formula & symmetry & method & result \\
\hline
ScNbSi & I4/mmm & DFT-PBEsol & density of states within about 0.2 eV of the Fermi level 1.075 states/eV per atom; elastic constant C11 142.8 GPa; elastic constant C12 156.3 GPa; elastic constant C13 65.88 GPa; elastic constant C33 252.3 GPa; elastic constant C44 67.96 GPa \\
AgAuMgLa & R3m & LAK & density of states within about 0.2 eV of the Fermi level 0.721 states/eV per atom; mean Fermi velocity 4.832 10⁵ m/s \\
Ti6PtAs2 & P-62m & DFT (LDA) & density of states within about 0.2 eV of the Fermi level 0.758 states/eV per atom \\
RhNbTaTi & P4mm & DFT-r2SCAN & density of states within about 0.2 eV of the Fermi level 0.642 states/eV per atom; mean Fermi velocity 4.114 10⁵ m/s \\
Cu$_{2}$AuLa & R3m & DFT-PBEsol & density of states within about 0.2 eV of the Fermi level 0.621 states/eV per atom; mean Fermi velocity 4.449 10⁵ m/s; energy relative to the Amm2 structure 49.09 meV/atom \\
LaPdIn & P-6m2 & SCAN+rVV10 & density of states within about 0.2 eV of the Fermi level 0.777 states/eV per atom; mean Fermi velocity 4.470 10⁵ m/s \\
Ni$_{3}$WTi$_{4}$ & P4/mmm & DFT-PBEsol & density of states within about 0.2 eV of the Fermi level 1.228 states/eV per atom; shear modulus (Hill average) 53.30 GPa; Young's modulus (Hill average) 145.3 GPa; elastic constant C11 240.9 GPa; elastic constant C12 162.8 GPa; elastic constant C13 141.6 GPa \\
RuMn$_{4}$Ta & F$\bar{4}$3m & BEEF-vdW & density of states within about 0.2 eV of the Fermi level 1.044 states/eV per atom; shear modulus (Hill average) 124.2 GPa; Young's modulus (Hill average) 322.9 GPa; elastic constant C11 418.1 GPa; elastic constant C12 194.0 GPa; elastic constant C44 133.1 GPa \\